NbVO4 [I41md]; PBE; unit cell volume 267.1 Å³; number of atoms in the cell 24; volume per atom 11.13 Å³
orthorhombic strontium monosilicide [Immm, #71]; r²SCAN+rVV10; cell volume V 1108 Å³; number of formula units Z 20
triclinic ordered KSbS$_{0.5}$Te$_{0.5}$Se [P1, #1]; PBEsol; unit cell volume (8 atoms) 261.2 Å³; volume per atom 32.65 Å³
orthorhombic Nb$_3$Ag$_2$Se$_6$Te [Amm2, #38]; MACE-MPA-0 (machine-learned potential); volume of the unit cell (Z = 2) 554.5 Å³